r²SCAN run on As2 Ca1 O6 [P-31m] finished: phonon cutoff frequency = 786 cm⁻¹, maximum ωLO(Γ) = 786 cm⁻¹, phonon band center = 436 cm⁻¹, ΘD from the first moment of the phonon DOS = 837 K, widest gap in the phonon density of states = 0 cm⁻¹, ZPE = 81.2 meV/atom